DFT results

AsLiMn₂ [P-4m2, No. 115] by r²SCAN (remark: the magnetic order is undecided) => magnetic moment per formula unit 3.71 μB
Ba8ZrNb19O36 [P4/mmm] by r²SCAN => magnetic moment per formula unit 0.00 μB
CoTa₅ [C2/m, No. 12] by r²SCAN => magnetic moment per formula unit 0.00 μB
Cr₂Pt₄Rh₃ [C2/m, No. 12] by TM (remark: not the ground state) => magnetic moment per formula unit 3.58 μB
N₃TiZr₂ [P-3m1, No. 164] by r²SCAN => magnetic moment per formula unit 0.00 μB
barium iron niobate (Ba₂FeNbO₆) [I4/mmm, No. 139] by r²SCAN (remark: another spin order may be lower) => magnetic moment per formula unit 5.00 μB
Bi₂CaRh [P4/nmm, No. 129] by r2SCAN+rVV10 => magnetic moment per formula unit 0.4 μB
N₄NbTi₃ [Pm-3m, No. 221] by r²SCAN => magnetic moment per formula unit 0.00 μB
As₂TbY [P4/mmm, No. 123] by r2SCAN+rVV10 (remark: 4f moments left out) => magnetic moment per formula unit 0.00 μB
I₄PtRb₂ [P4/mmm, No. 123] by r2SCAN+rVV10 => magnetic moment per formula unit 0.00 μB
Be2TcN3 [P63/mmc] by r²SCAN => magnetic moment per formula unit 0.00 μB
B₂Mg₂Rh₅V [P4/mbm, No. 127] by r²SCAN => magnetic moment per formula unit 0.00 μB
LiNa₂Se₄U [Fmmm, No. 69] by r²SCAN => magnetic moment per formula unit 0.00 μB
Co₃InO₈Tl [Cm, No. 8] by HSE12 (remark: another spin order may be lower) => magnetic moment per formula unit 1.00 μB
FeNbTe₂ [P2₁/c, No. 14] by r2SCAN+rVV10 (remark: the magnetic order is undecided) => magnetic moment per formula unit 1.99 μB
FeIn2 [Fmmm] by vdW-DF-cx (remark: not the ground state) => magnetic moment per formula unit 0.00 μB
Ge₂N₄Ti [I-42d, No. 122] by r²SCAN => magnetic moment per formula unit 0.00 μB
CsAuO2 [Cmcm] by GGA-PBE => magnetic moment per formula unit 0.00 μB
AlB2-type scandium diboride [P6/mmm, No. 191] by r²SCAN => magnetic moment per formula unit 0.00 μB
K2Pt2Ge [Immm] by r²SCAN => magnetic moment per formula unit 0.00 μB
AgF₈O₄₀Ti₈Tl₇W₈ [Cm, No. 8] by HSEsol => magnetic moment per formula unit 0.00 μB
monazite-type praseodymium orthovanadate by r2SCAN+rVV10 (remark: 4f moments left out) => magnetic moment per formula unit 0.00 μB
CuNiO₃ [Cmmm, No. 65] by r²SCAN => magnetic moment per formula unit 0.02 μB
Li₂MgS₄Sn [I-4, No. 82] by HSE => magnetic moment per formula unit 0.00 μB